crystal	space group	system	method	remark	result	measured
orthorhombic Br6Li2Sb	Pnnm, no. 58	-	r²SCAN+rVV10	-	energy above hull (E_hull) 17 meV/atom; atomisation energy per atom 2.71 eV atom⁻¹; total density of states (TDOS) at E_F 0.19 per eV per atom; Sommerfeld constant without mass enhancement 4.14 mJ/(mol K²); calculated density 4.21 g/cm³; heat of formation with spin-orbit effects included -1.045 eV atom⁻¹	-
triclinic Co2PdPt	P-1, no. 2	-	PBEsol+DMFT	-	Sommerfeld coefficient 97.00 mJ/(mol K²)	-
Mo2Rh5Pt5	C2/m	-	r²SCAN	-	energy above hull (E_hull) 0.0 meV/atom; atomisation energy per atom 5.82 eV atom⁻¹; total density of states (TDOS) at E_F 0.74 per eV per atom; Sommerfeld constant without mass enhancement 21.0 mJ/(mol K²); calculated density 15.97 g/cm³; heat of formation with spin-orbit effects included -0.244 eV atom⁻¹	-
CsCl-type iron monosilicide (FeSi)	-	-	PBEsol+DMFT	-	Sommerfeld coefficient 1.898 mJ/(mol K²)	FeSi (cubic, P213): Sommerfeld coefficient 5.1 mJ/(mol K²) (linear term below 0.1 K, from defect-induced carriers)
tetragonal Ga2NiRhSr	I-4m2, no. 119	(100) surface, d_slab = 4.1 Å	PBEsol+DMFT	-	Sommerfeld coefficient 10.190 mJ/(mol K²)	-
tetragonal InTi2Zn	P4/mmm, no. 123	-	r²SCAN	-	energy above hull (E_hull) 0.0 meV/atom; atomisation energy per atom 3.59 eV atom⁻¹; total density of states (TDOS) at E_F 0.26 per eV per atom; Sommerfeld constant without mass enhancement 2.40 mJ/(mol K²); calculated density 6.60 g/cm³	-
rhombohedral Rh3Sn4	R-3m, no. 166	-	PBEsol+DMFT	-	Sommerfeld coefficient 13.468 mJ/(mol K²)	-
B1 titanium carbide	-	-	r²SCAN+DMFT at 600 K with a fixed double counting, paramagnetic	-	charge gap of the paramagnetic DMFT solution 0.0 eV; mass renormalisation factor within DMFT 1.04; DMFT Sommerfeld coefficient C_el/T per formula unit 0.6 mJ/(mol K²); maximum DMFT instantaneous local moment √⟨m_z²⟩ 1.47 μB; largest screened local moment along one axis from paramagnetic DMFT 0.00 μB	Sommerfeld coefficient 0.51 mJ/(mol K²) (B1 (NaCl type))
hexagonal Ni5Pr	P6/mmm, no. 191	+1.6% isotropic strain within the (0001) plane	PBEsol+DMFT	-	Sommerfeld coefficient 37.662 mJ/(mol K²)	unstrained Ni5Pr (hexagonal, P6/mmm): Sommerfeld coefficient 40.02 mJ/(mol K²)
orthorhombic AsFe2NSr	Cmcm, no. 63	-	PBEsol+DMFT	-	Sommerfeld coefficient 18.075 mJ/(mol K²)	-
tetragonal AgAu3Co3	I4mm, no. 107	-	PBEsol+DMFT	-	Sommerfeld coefficient 127.19 mJ/(mol K²)	-
cubic AlMnTa6	Pm-3, no. 200	-	r²SCAN	-	energy above hull (E_hull) 47 meV/atom; atomisation energy per atom 6.92 eV atom⁻¹; total density of states (TDOS) at E_F 0.71 per eV per atom; Sommerfeld constant without mass enhancement 13.36 mJ/(mol K²); calculated density 14.15 g/cm³; heat of formation with spin-orbit effects included -0.105 eV atom⁻¹	-
orthorhombic Al9Ir2Y3	Immm, no. 71	-	r²SCAN	-	energy above hull (E_hull) 98 meV/atom; atomisation energy per atom 4.93 eV atom⁻¹; total density of states (TDOS) at E_F 0.24 per eV per atom; Sommerfeld constant without mass enhancement 7.8 mJ/(mol K²); calculated density 5.84 g/cm³; heat of formation with spin-orbit effects included -0.716 eV atom⁻¹	-
orthorhombic NiS4TaV	Imma, no. 74	-	r²SCAN	-	energy above hull (E_hull) 56 meV/atom; atomisation energy per atom 5.19 eV atom⁻¹; total density of states (TDOS) at E_F 0.31 per eV per atom; Sommerfeld constant without mass enhancement 5.18 mJ/(mol K²); calculated density 5.75 g/cm³; heat of formation with spin-orbit effects included -1.027 eV atom⁻¹	-
tetragonal Bi2NbSi2Zr	P4mm, no. 99	uniaxial strain ε = -1.2% along [001]	PBEsol+DMFT	-	Sommerfeld coefficient 4.410 mJ/(mol K²)	-
tetragonal Fe3B (triiron boride)	I-42m, no. 121	-3.6% isotropic strain within the (100) plane	PBEsol+DMFT	-	Sommerfeld coefficient 36.772 mJ/(mol K²)	-
alpha-tin (Sn)	-	-	r²SCAN	-	vibrational entropy S_vib at T = 50 K 8.1 J/(mol K); vibrational entropy S_vib at T = 100 K 18.7 J/(mol K); vibrational entropy S_vib at T = 200 K 33.5 J/(mol K); vibrational entropy S_vib at T = 298 K 42.9 J/(mol K); vibrational entropy S_vib at T = 600 K 60.0 J/(mol K); vibrational entropy S_vib at T = 1000 K 72.7 J/(mol K)	standard entropy 44.8 J/(mol K) (gray, diamond, 298 K, third-law calorimetry)
tetragonal NiSb2Y	P4/nmm, no. 129	-	r²SCAN	-	energy above hull (E_hull) 73 meV/atom; atomisation energy per atom 4.22 eV atom⁻¹; total density of states (TDOS) at E_F 0.54 per eV per atom; Sommerfeld constant without mass enhancement 5.12 mJ/(mol K²); calculated density 7.29 g/cm³; heat of formation with spin-orbit effects included -0.753 eV atom⁻¹	-
orthorhombic Ca3IrN3	Cmcm, no. 63	-	r²SCAN	-	C_V,m at 50 K 24.5 J/(mol K); C_V,m at 100 K 69.3 J/(mol K); C_V,m at 200 K 121.1 J/(mol K); C_V,m at 298 K 144.2 J/(mol K); C_V,m at 600 K 165.2 J/(mol K); C_V,m at 1000 K 171.5 J/(mol K)	-
amorphous Mo54B40P6	-	-	r²SCAN	a learned potential made the glass	phonon entropy at 300 K 2.59 k_B per atom; zero point energy E_ZP 62.8 meV/atom	-
trigonal Au2Bi2CaEu	P3m1, no. 156	-	r²SCAN+rVV10	-	energy above hull (E_hull) 20 meV/atom; atomisation energy per atom 3.68 eV atom⁻¹; total density of states (TDOS) at E_F 0.07 per eV per atom; Sommerfeld constant without mass enhancement 1.02 mJ/(mol K²); calculated density 10.57 g/cm³; heat of formation with spin-orbit effects included -0.768 eV atom⁻¹	-
β-MoB	Cmcm	-	r²SCAN	-	C_V,m at 50 K 3.0 J/(mol K); C_V,m at 100 K 13.4 J/(mol K); C_V,m at 200 K 28.2 J/(mol K); C_V,m at 298 K 36.6 J/(mol K); C_V,m at 600 K 45.8 J/(mol K); C_V,m at 1000 K 48.4 J/(mol K)	MoB (phase not stated): heat capacity 39.2 J/(mol K)
tetragonal AuHfNb2	P4mm, no. 99	-	r²SCAN	-	energy above hull (E_hull) 95 meV/atom; atomisation energy per atom 5.86 eV atom⁻¹; total density of states (TDOS) at E_F 0.83 per eV per atom; Sommerfeld constant without mass enhancement 7.80 mJ/(mol K²); calculated density 12.49 g/cm³; heat of formation with spin-orbit effects included -0.216 eV atom⁻¹	-
tetragonal Co3P (tricobalt phosphide)	P4/nmm, no. 129	-	r²SCAN, harmonic, at constant volume	-	molar heat capacity at constant volume at 298 K (harmonic, r²SCAN) 86.0 J/(mol K)	-